{"formula": "K5CuAs2", "sg": "P63/mmc", "xc": "r2SCAN+rVV10", "mean Bader charge (K) [e]": 0.72, "mean Bader charge (Cu) [e]": -0.31, "mean Bader charge (As) [e]": -1.64}
{"formula": "Li2CaSn", "sg": "Fm-3m", "xc": "r2SCAN meta-GGA", "mean Bader charge (Li) [e]": 0.84, "mean Bader charge (Ca) [e]": 1.26, "mean Bader charge (Sn) [e]": -2.94}
{"formula": "Zr₂TaS₆", "sg": "C2/m", "xc": "r2SCAN+rVV10", "shear modulus [GPa]": 28.5, "Young's modulus [GPa]": 69.4, "Poisson ratio": 0.22, "density [g/cm³]": 4.75, "hydrostatic bulk modulus [GPa]": 32.6, "universal anisotropy index": 4.7}
{"formula": "SrCdCl4", "sg": "I41/a", "xc": "Boltzmann equation in r2SCAN", "share of the lattice thermal conductivity that is tunnelling between modes in r2SCAN at 300 K [%]": 30.1, "ratio of the best direction's lattice thermal conductivity to the worst's at 300 K by the Boltzmann equation in r2SCAN": 1.15, "lattice thermal conductivity in its worst direction at 300 K by the Boltzmann equation in r2SCAN [W/(m K)]": 0.69, "mean width of the phonons, as a share of their frequency, in r2SCAN at 300 K [%]": 6.8, "mean lattice thermal conductivity at 300 K by the Boltzmann equation in r2SCAN [W/(m K)]": 0.76}
{"formula": "Ba4CrPa3O12", "sg": "Im-3m", "xc": "r2SCAN meta-GGA", "sizes of spin moments (with spin-orbit coupling, Cr) [μB]": 2.53, "sizes of spin moments (with spin-orbit coupling, Pa) [μB]": 0.44, "net spin moment (with spin-orbit coupling) [μB per formula unit]": 1.13}
{"formula": "fluorite-type LuH2", "sg": "Fm-3m", "case": "+4.5% shear strain between [001] and [110]", "xc": "PET-OMat-S (machine-learned potential)", "lowest optical phonon at the zone centre (negative if imaginary) [cm⁻¹]": 931.9}
{"formula": "CsReBr₆", "sg": "C2/c", "xc": "r2SCAN+rVV10", "states at the Fermi level per eV per atom of its element (Re 5d)": 1.62, "states at the Fermi level per eV per atom of its element (Br 4p)": 0.35}
{"formula": "vanadium tetraphosphide (VP₄)", "sg": "C2/m", "xc": "r2SCAN + SOC", "orbital moments (spins along b, V) [μB]": -0.009}